Formula & Space group & Functional & Result \\
\hline
C11H9Cl2NO6 & P-1 & r2SCAN+rVV10 & m_e* (15° from [1−11]) 23 mₑ; electron effective mass m* along a direction tilted 22° from the reciprocal axis a* 29 mₑ \\
NiCoSe4 & Pnma & r2SCAN+DMFT at 600 K with a fixed double counting & DMFT magnetic-ion character of the band-edge states (lesser of the two edge values, 0 if there is no gap or a broad band defines it) 0.00 % \\